First-principles data

Calculations on alpha-Cs2MoO4 with r²SCAN+U yield a shear modulus μ of 7 GPa and a modulus of elasticity in tension of 20 GPa. With r2SCAN, we obtain for YScGa3 (No. 63) a shear modulus μ of 59 GPa and a modulus of elasticity in tension of 143 GPa. Calculations on Rh4CuGa5 (P4/mmm) with r2SCAN yield a shear modulus μ of 68.8 GPa, a modulus of elasticity in tension of 184 GPa, a Poisson's ratio σ of 0.34, a volumetric mass density of 10.2 g/cm3, an incompressibility K of 188 GPa and a universal anisotropy index (5G_V/G_R + K_V/K_R − 6) of 0.07. Calculations on Zr4CN (No. 109) with r2SCAN yield a shear modulus μ of 95 GPa and a modulus of elasticity in tension of 240 GPa. With r2SCAN, we obtain for Mo6GaSi (No. 200) a shear modulus μ of 137 GPa, a modulus of elasticity in tension of 348 GPa, a Poisson's ratio σ of 0.27, a volumetric mass density of 9.44 g/cm3, an incompressibility K of 254 GPa and a universal anisotropy index (5G_V/G_R + K_V/K_R − 6) of 0.17. Calculations on BaGe7P12 (No. 148) with r2SCAN yield a shear modulus μ of 37.7 GPa, a modulus of elasticity in tension of 90.4 GPa, a Poisson's ratio σ of 0.20, a volumetric mass density of 3.87 g/cm3, an incompressibility K of 49.9 GPa and a universal anisotropy index (5G_V/G_R + K_V/K_R − 6) of 0.30. With r2SCAN, we obtain for Co5Ir4 (No. 139) a shear modulus μ of 125 GPa, a modulus of elasticity in tension of 323 GPa, a Poisson's ratio σ of 0.30, a volumetric mass density of 15.7 g/cm3, an incompressibility K of 267 GPa and a universal anisotropy index (5G_V/G_R + K_V/K_R − 6) of 0.99. Calculations on Ba(OH)I (No. 62) with r2SCAN yield a shear modulus μ of 11 GPa and a modulus of elasticity in tension of 27 GPa.